Computed values

DFT-PBEsol run on CsCl-type ruthenium aluminide finished: cell volume V = 26.34 Å³, number of atoms in the cell = 2, volume per atom = 13.17 Å³
DFT-PBEsol run on orthorhombic Li2CdSnTe2Se2 in Fmm2 finished: volume of the unit cell = 912.4 Å³, number of formula units Z = 4
r²SCAN+D3 run on rhombohedral La2AuI2 in R-3m finished: volume of the unit cell (hexagonal axes) = 552.3 Å³, number of atoms in the cell = 15, volume per atom = 36.82 Å³
TPSS run on CsCl-type YIr finished: unit cell volume (Z = 1) = 39.72 Å³
revPBE+D3 run on β-GeS2 in P21/c finished: unit cell volume = 1165 Å³, number of formula units Z = 16
DFT (r2SCAN) run on tetragonal NbNi4P2 in P42/mnm finished: volume of the unit cell (Z = 2) = 162.0 Å³
DFT-PBEsol run on trigonal InGaAlSb3 in P3m1 finished: volume of the unit cell (Z = 1) = 183.6 Å³, volume per atom = 30.60 Å³
DFT-PBEsol run on monoclinic Ta2VC3 in C2/c finished: cell volume = 248.6 Å³, number of atoms in the cell = 24
hybrid DFT (HSE06) run on zircon-type lutetium phosphate finished: cell volume = 277.4 Å³, number of atoms in the cell = 24
r²SCAN+rVV10 run on rhombohedral CsRb3NaH5 in R3m finished: volume of the conventional unit cell (hexagonal axes, 30 atoms) = 732.6 Å³, volume per atom = 24.42 Å³
DFT (LDA) run on Pb2As2S3Po2 in P-3m1 finished: unit cell volume (Z = 1) = 227.6 Å³
r²SCAN+U run on rhombohedral LiFe3O6 in R3 finished: conventional cell volume (hexagonal axes, Z = 3) = 290.7 Å³